Simulation summary

DFT-LDA predicts that Rb3LuCl6 [R-3] has a unit cell volume (hexagonal axes, Z = 3) of 933.7 Å³.

optB86b-vdW gives Re4Si7 [Cm] a unit cell volume of 609.0 Å³ and a number of atoms in the cell of 44.

PBE+U predicts that NaFeVO4 [Cmcm] has a volume of the conventional unit cell of 359.0 Å³ and a number of atoms in the cell of 28.

r2SCAN meta-GGA gives Pb2SSe [P4/mmm] a volume of the conventional unit cell of 112.4 Å³, a number of formula units Z of 1 and a volume per atom of 28.10 Å³.